Computed values

At the r2SCAN+rVV10 level, C17H13BF2N2O (space group P-1) shows an average electron effective mass of 28.00 m₀.